DFT results

ordered Zr0.5Ti0.5Mn2 (R3m), double counting: fixed, bands: pbesol, kelvin: 600 by PBEsol+DMFT at 600 K with a fixed double counting => magnetic ions' share of the states at the poorer edge of the gap by DMFT, taken as 0 if there is no gap or a wide band sets it 0.00 %
Cr4Pd (I4/mmm), double counting: fixed, bands: pbesol, kelvin: 600 by PBEsol+DMFT at 600 K with a fixed double counting => magnetic ions' share of the states at the poorer edge of the gap by DMFT, taken as 0 if there is no gap or a wide band sets it 0.00 %
V14Mn11C10 (I4/m), double counting: fixed, bands: pbesol, kelvin: 600 by PBEsol+DMFT at 600 K with a fixed double counting => magnetic ions' share of the states at the poorer edge of the gap by DMFT, taken as 0 if there is no gap or a wide band sets it 0.00 %
theta-TaN (P-6m2) by PBEsol+DMFT at 600 K => magnetic ions' share of the states at the poorer edge of the gap by DMFT, taken as 0 if there is no gap or a wide band sets it 0.00 %
Fe3Zn2 (R-3m) by r2SCAN+DMFT at 600 K with a fixed double counting => magnetic ions' share of the states at the poorer edge of the gap by DMFT, taken as 0 if there is no gap or a wide band sets it 0.00 %
Sm3Co2Ge3 (Cmcm) by PBEsol+DMFT at 600 K with a fixed double counting (remark: 4f levels left out) => magnetic ions' share of the states at the poorer edge of the gap by DMFT, taken as 0 if there is no gap or a wide band sets it 0.00 %
Mn3B (P4_2/n), double counting: fixed, bands: pbesol, kelvin: 600 by PBEsol+DMFT at 600 K with a fixed double counting => magnetic ions' share of the states at the poorer edge of the gap by DMFT, taken as 0 if there is no gap or a wide band sets it 0.00 %
Ti3CoB (Pm-3m), double counting: fixed, bands: r2scan, kelvin: 600 by r2SCAN+DMFT at 600 K with a fixed double counting => magnetic ions' share of the states at the poorer edge of the gap by DMFT, taken as 0 if there is no gap or a wide band sets it 0.00 %